First-principles data

r²SCAN gives Ni2IrPdAl4 [R-3m] an atomic volume of 12.9 Å³/atom.
r2SCAN+rVV10 gives K3Re2NCl10 [I4/mmm] an atomic volume of 25.8 Å³/atom.
r2SCAN+rVV10 predicts that Na2S·5H2O [Cmcm] has an occupation n_2p per O atom of 5.0, an occupied O 2p band center relative to the valence band maximum of -4.54 eV, an occupation n_1s per H atom of 0.4, an occupied H 1s band center relative to the valence band maximum of -7.43 eV, an occupation n_3p per S atom of 5.1 and an occupied S 3p band center relative to the valence band maximum of -0.26 eV.
r²SCAN gives Ti4SiN2 [Cmcm] a shortest Ti–N distance of 2.06 Å and a shortest Ti–Si distance of 2.48 Å.
HSE06 with spin–orbit coupling gives hole-type charge carriers in GaAlN2 [Pmc21] a (PF/τ)_max (300 K) of 15 ×10¹⁰ W/(m K² s), a (PF/τ)_max (600 K) of 42 ×10¹⁰ W/(m K² s) and a (PF/τ)_max (900 K) of 67 ×10¹⁰ W/(m K² s).
HSE06 gives V_Nb in HfNb3O6 [R-3] (remark: further charges may be stable) an ε(2−/3−) − E_v of 1.85 eV and an E_c − ε(2−/3−) of 0.15 eV.
r2SCAN+rVV10 predicts that SrLaBi2S6 [P21/c] has an effective mass of conduction electrons along a direction inclined 6° to the reciprocal lattice vector a* of 0.19 m₀, an effective mass of electrons at an angle of 6° to the crystallographic c axis of 1.7 m₀ and an electron effective mass along the b axis of 18 m₀.
r²SCAN gives Ti2MoAlN2 [Imm2] (under 12 GPa) (remark: without LO-TO splitting) a highest phonon wavenumber at q = 0 (without LO–TO splitting) of 713 cm^-1.
LDA predicts that Li2Zn2PSb [R3m] has an enthalpy of formation of -0.43 eV per atom.
r2SCAN+U gives Y2Co2O7 [R-3] a valence-band hole effective mass within the ab plane of 4.4 m₀ and a hole mass parallel to the c-axis of 4.3 m₀.
r2SCAN with spin–orbit coupling predicts that BaAg2SnS4 [I222] (remark: The undoped crystal's own electrons and holes change the coefficient by 10 μV/K or more up to 10¹⁸ per cm³ at 900 K, and the second set's often at heavier doping and lower temperature too. Those values hang on the gap, and on giving electrons and holes the same relaxation time. r2SCAN usually makes a gap too narrow. HSE06 gives these bands a gap of 1.38 eV) has a S_a (undoped, 600 K) of -230 μV/K, a S_a (undoped, 900 K) of -151 μV/K, an intrinsic Seebeck coefficient along the b axis at 600 K of -6 μV/K, an intrinsic Seebeck coefficient along the b axis at 900 K of 27 μV/K, an intrinsic Seebeck coefficient along the c axis at 600 K of -188 μV/K and an intrinsic Seebeck coefficient along the c axis at 900 K of -124 μV/K.
HSE06 predicts that LaAu4Cd3 [P4/mmm] has a density of states N(E) averaged over approximately E_F ± 0.2 eV of 0.334 states/eV per atom.
HSE06 gives Sr2Sb2O5 [P21/m] a theoretical bandgap energy of 3.08 eV.
r2SCAN+U+rVV10 gives Be2MnI8 [C2/m] a DOS at the Fermi level (SOC included) of 0.49 per eV per atom.
r2SCAN and HSE06 predicts that Ag2SiF8 [C2/m] has a maximum polar-mode LO frequency ω_LO of 828 cm^-1.
r²SCAN predicts that Sc3Ni3Si [C2/m] has a g(E_F) of 0.70 per eV per atom.
r²SCAN gives Fe4Co3PdB4 [Amm2] an enthalpy of formation of -0.16 eV per atom.
r²SCAN predicts that Mg2Pt2Ge [C2/c] has an average volume of magnesium atoms by Bader partitioning of 6.1 Å3, an average volume of platinum atoms by Bader partitioning of 27.8 Å3 and an average volume of germanium atoms by Bader partitioning of 19.3 Å3.
HSE06 gives Ho2O3 [C2/m] (remark: 4f levels left out) a theoretical smallest direct gap of 5.84 eV and a theoretical band-gap energy (incl. SOC) of 5.60 eV. Experiment gives Ho2O3 (Ia-3) a band gap of 5.3 eV and a band gap of 5.42 eV.
r2SCAN+rVV10 gives GeSeS [P21/c] an electric field gradient V_zz at Ge of 2.17 ×10²¹ V/m², a Ge-site field-gradient asymmetry parameter of 0.18, an absolute value of the nuclear quadrupole coupling constant of germanium of 10.3 MHz, a highest ν_NQR(Ge) of 1.71 MHz, an electric field gradient V_zz at Se of -40.8 ×10²¹ V/m² and a Se-site field-gradient asymmetry parameter of 0.45.
r2SCAN+rVV10 shifted to the HSE06 gap gives C18H16FNO2 [P21] a long-wavelength limit of the optical refractive index n_∞ of 1.79, an optical permittivity ε_opt of 3.21, a n(589 nm) of 1.86, a long-wavelength refractive-index anisotropy of 0.414, a birefringence at a wavelength of 589 nm of 0.486 and an Abbe no. of 16.
r²SCAN gives ScZr2Cu3 [Cmmm] a Sc atomic magnetic moment μ(Sc) of 0.06 μ_B.
r2SCAN with HSE06 band edges predicts that V_Cu in Cu3PSe2S2 [Pmn21] (2a site (0, 0.17, 0), most favorable growth conditions for the defect) has a defect formation energy of the 0 charge state for E_F at the valence band edge of 0.19 eV and a defect formation energy of the -1 charge state for E_F at the valence band edge of 0.25 eV.
r2SCAN with spin–orbit coupling gives HfZr2Ni3PdAs4 [Pm] (remark: The undoped crystal's own electrons and holes change the coefficient by 10 μV/K or more up to 10²¹ per cm³ at 300 K, up to 10²¹ at 600 K and up to 10²¹ at 900 K, and the second set's often at heavier doping and lower temperature too. Those values, of which some even have their sign reversed, hang on the overlap, and on giving electrons and holes the same relaxation time. r2SCAN can close a real gap. HSE06 gives these bands no gap) a relaxation-time-normalized electrical conductivity of the undoped crystal along its most conductive axis at 300 K of 29 ×10¹⁸ per Ω m s, a relaxation-time-normalized electrical conductivity of the undoped crystal along its most conductive axis at 600 K of 32 ×10¹⁸ per Ω m s, a relaxation-time-normalized electrical conductivity of the undoped crystal along its most conductive axis at 900 K of 36 ×10¹⁸ per Ω m s, an undoped electrical conductivity over relaxation time along the second principal axis at 300 K of 25 ×10¹⁸ per Ω m s, an undoped electrical conductivity over relaxation time along the second principal axis at 600 K of 27 ×10¹⁸ per Ω m s and an undoped electrical conductivity over relaxation time along the second principal axis at 900 K of 29 ×10¹⁸ per Ω m s.
r²SCAN predicts that La2Pt3GaSn4 [P-4m2] has a spectral width of the hyperbolic regime of 0.00 eV and an average imaginary part of the interband relative permittivity (800–2500 nm) of 27.
HSE06 gives NaAlVO4F [C2/c] a theoretical bandgap energy of 4.81 eV.
rVV10 predicts that C18H16S2 [P21/c] (at 1.5 GPa) (remark: doubtful: two programs disagree under rVV10) has a hole effective mass (harmonic mean over directions) of 3.292 m₀.
r2SCAN+rVV10 predicts that La6Ge2Sb3Te [C2/m] has a DOS at the Fermi level (SOC included) of 0.47 per eV per atom.
HSE06 gives P substituting for Ge (site 4 of 4) in SnGe [Cm] (1 in 16) a density of states N(E) averaged over approximately E_F ± 0.4 eV of 0.154 states/eV per atom.
r²SCAN predicts that BaNi2Sn2 [P4/nmm] has a g(E_F) of 0.67 per eV per atom.
r2SCAN and r2SCAN+rVV10 predicts that SeS [C2] has an ε_s of 6.8.
r2SCAN+U predicts that MgTi2O4 [I41/a] has an absolute value of the nuclear quadrupole coupling constant of titanium of 22.6 MHz, a highest ν_NQR(Ti) of 4.85 MHz, an electric field gradient V_zz at O of 1.10 ×10²¹ V/m², an O-site field-gradient asymmetry parameter of 0.73, an absolute value of the nuclear quadrupole coupling constant of oxygen of 0.682 MHz and a highest ν_NQR(O) of 0.189 MHz.